DFT results

1. La3Cu2Au4 (space group C2/m): r²SCAN width of hyperbolic range 0.00 eV, mean interband ε2 from 800 to 2500 nm 40
2. SrCa2Pd9 (space group R-3m): r²SCAN width of hyperbolic range 0.00 eV, mean interband ε2 from 800 to 2500 nm 39
3. Y2Ag7Al3 (space group P2/m): r²SCAN width of hyperbolic range 0.00 eV, mean interband ε2 from 800 to 2500 nm 37
4. Sr2Pd3Zn6 (space group P-62m): r²SCAN width of hyperbolic range 0.00 eV, mean interband ε2 from 800 to 2500 nm 39
5. SmCo4B (space group P6/mmm): r²SCAN width of hyperbolic range 0.00 eV, mean interband ε2 from 800 to 2500 nm 47
6. LaZn12 (space group I4/mmm): r²SCAN width of hyperbolic range 0.00 eV, mean interband ε2 from 800 to 2500 nm 45
7. YHf2Ga9 (space group P4/mmm): r²SCAN width of hyperbolic range 0.00 eV, mean interband ε2 from 800 to 2500 nm 50
8. Ca2PdPt3Ga4 (space group P-4m2): r²SCAN width of hyperbolic range 0.00 eV, mean interband ε2 from 800 to 2500 nm 51
9. Ni4ZnAl3 (space group P4/mmm): r²SCAN width of hyperbolic range 0.00 eV, mean interband ε2 from 800 to 2500 nm 14
10. Sc5Pd6In (space group Immm): r²SCAN width of hyperbolic range 0.00 eV, mean interband ε2 from 800 to 2500 nm 33
11. SrCa2Pt2 (space group Cmc2_1): r²SCAN width of hyperbolic range 0.00 eV, mean interband ε2 from 800 to 2500 nm 32
12. Ta4GaSiC2 (space group P-6m2): r²SCAN width of hyperbolic range 0.00 eV, mean interband ε2 from 800 to 2500 nm 34
13. Au4Ga2Sn (space group Cmmm): r²SCAN width of hyperbolic range 0.00 eV, mean interband ε2 from 800 to 2500 nm 67
14. Mo3Rh2Pt2 (space group P-1): r²SCAN width of hyperbolic range 0.00 eV, mean interband ε2 from 800 to 2500 nm 78
15. LaPdPtZn (space group R3m): r²SCAN width of hyperbolic range 0.00 eV, mean interband ε2 from 800 to 2500 nm 41
16. Pd3Au (space group Imm2): r²SCAN width of hyperbolic range 0.00 eV, mean interband ε2 from 800 to 2500 nm 40
17. Ca2ZnGa2 (space group C2/m): r²SCAN width of hyperbolic range 0.00 eV, mean interband ε2 from 800 to 2500 nm 27
18. La3Ge4Si2 (space group C2/m): r²SCAN width of hyperbolic range 0.00 eV, mean interband ε2 from 800 to 2500 nm 36
19. ZnIn2Ga (space group R3m): r²SCAN width of hyperbolic range 0.00 eV, mean interband ε2 from 800 to 2500 nm 46
20. Pt12Cu3Al (space group P4/mmm): r²SCAN width of hyperbolic range 0.00 eV, mean interband ε2 from 800 to 2500 nm 63
21. La4Y3ScSe8 (space group R-3m): r2SCAN+rVV10 width of hyperbolic range 0.00 eV, mean interband ε2 from 800 to 2500 nm 5.8
22. Y3Ru3Zn (space group Cmcm): r²SCAN width of hyperbolic range 0.00 eV, mean interband ε2 from 800 to 2500 nm 38
23. Y2Ni2Zn15 (space group R-3m): r²SCAN width of hyperbolic range 0.00 eV, mean interband ε2 from 800 to 2500 nm 52
24. TiNi9Sb2 (space group P4/mmm): r²SCAN width of hyperbolic range 0.00 eV, mean interband ε2 from 800 to 2500 nm 49